compound & symmetry & theory & average Sn-site bond length (12 nearest neighbors) [Å] \\
\hline
Au5 Sn1 & P2/m & GGA-PBEsol & 2.947 \\